Simulation summary

With HSE06+SOC, we obtain for electrons in MgZnS2 (Pmn21) a Seebeck coefficient at 300 K (doping 1e+18 per cm³) of -311 μV/K, a Seebeck coefficient at 300 K (doping 1e+19 per cm³) of -134 μV/K and a Seebeck coefficient at 300 K (doping 1e+20 per cm³) of -35 μV/K.
With HSE06+SOC, we obtain for holes in C3H4AgN3 (Pna21) a Seebeck coefficient at 300 K (doping 1e+18 per cm³) of 722 μV/K, a Seebeck coefficient at 300 K (doping 1e+19 per cm³) of 524 μV/K, a Seebeck coefficient at 300 K (doping 1e+20 per cm³) of 325 μV/K and a Seebeck coefficient at 300 K (doping 1e+21 per cm³) of 123 μV/K.
With HSE06+SOC, we obtain for holes in double perovskite barium indium niobate a Seebeck coefficient at 300 K (doping 1e+18 per cm³) of 743 μV/K, a Seebeck coefficient at 300 K (doping 1e+19 per cm³) of 545 μV/K, a Seebeck coefficient at 300 K (doping 1e+20 per cm³) of 348 μV/K and a Seebeck coefficient at 300 K (doping 1e+21 per cm³) of 164 μV/K.
With r2SCAN+SOC, we obtain for holes in Ag1 F6 In1 Mg1 (P42nm) (remark: The holes are so heavy that they may hop rather than move in bands, which the calculation assumes) a Seebeck coefficient at 300 K (doping 1e+18 per cm³) of 816 μV/K, a Seebeck coefficient at 300 K (doping 1e+19 per cm³) of 618 μV/K, a Seebeck coefficient at 300 K (doping 1e+20 per cm³) of 419 μV/K and a Seebeck coefficient at 300 K (doping 1e+21 per cm³) of 216 μV/K.
Calculations on conduction-band electrons in cristobalite-type boron orthophosphate (I-4) with r2SCAN+SOC yield a Seebeck coefficient at 300 K (doping 1e+18 per cm³) of -419 μV/K, a Seebeck coefficient at 300 K (doping 1e+19 per cm³) of -227 μV/K and a Seebeck coefficient at 300 K (doping 1e+20 per cm³) of -76 μV/K.
Calculations on holes in C6H6AgClN4O4 (P-1) with HSE06+SOC yield a Seebeck coefficient at 300 K (doping 1e+18 per cm³) of 706 μV/K, a Seebeck coefficient at 300 K (doping 1e+19 per cm³) of 507 μV/K, a Seebeck coefficient at 300 K (doping 1e+20 per cm³) of 310 μV/K and a Seebeck coefficient at 300 K (doping 1e+21 per cm³) of 118 μV/K.
With HSE06+SOC, we obtain for electrons in YAg3Te3 (R-3) a Seebeck coefficient at 300 K (doping 1e+18 per cm³) of -431 μV/K, a Seebeck coefficient at 300 K (doping 1e+19 per cm³) of -271 μV/K, a Seebeck coefficient at 300 K (doping 1e+20 per cm³) of -179 μV/K and a Seebeck coefficient at 300 K (doping 1e+21 per cm³) of -64 μV/K.
With HSE06+SOC, we obtain for holes in CoP3 (cobalt triphosphide) (Im-3) a Seebeck coefficient at 300 K (doping 1e+18 per cm³) of 251 μV/K, a Seebeck coefficient at 300 K (doping 1e+19 per cm³) of 101 μV/K and a Seebeck coefficient at 300 K (doping 1e+20 per cm³) of 27 μV/K.